{"formula": "Ba3In2Rh4", "sg": "C2/m, No. 12", "xc": "DFT (r2SCAN)", "elastic tensor component C44 [GPa]": 20.8, "elastic tensor component C55 [GPa]": 21.4, "elastic tensor component C66 [GPa]": 16.0, "elastic tensor component C15 [GPa]": -4.9, "elastic tensor component C25 [GPa]": 7.3, "elastic tensor component C35 [GPa]": 11.7}
{"formula": "Al3Ge4La2", "sg": "Cmce, No. 64", "xc": "DFT (r2SCAN)", "elastic tensor component C44 [GPa]": 58.2, "elastic tensor component C55 [GPa]": 45.4, "elastic tensor component C66 [GPa]": 42.5}
{"formula": "AgHf2N", "sg": "Cmcm, No. 63", "xc": "DFT (r2SCAN)", "elastic tensor component C44 [GPa]": 98.7, "elastic tensor component C55 [GPa]": 101, "elastic tensor component C66 [GPa]": 30.1}
{"formula": "CuSb2F12 (copper(II) hexafluoroantimonate)", "sg": "P-1, No. 2", "xc": "r²SCAN+rVV10", "elastic tensor component C45 [GPa]": 2.4, "elastic tensor component C46 [GPa]": 1.7, "elastic tensor component C56 [GPa]": -4.2}